compound; symmetry; theory; remark; result
monopotassium phosphate; Fdd2; DFT-r2SCAN; without LO-TO splitting; top optical phonon 2609 cm-1
Rb3SrMg2F9; P-3m1; r2SCAN shifted to the HSE06 gap; -; "refractive index at long wavelengths 1.44; electronic permittivity 2.09; refractive index at 589 nm 1.45; birefringence at long wavelengths 0.002; birefringence at 589 nm 0.003; Abbe number 110"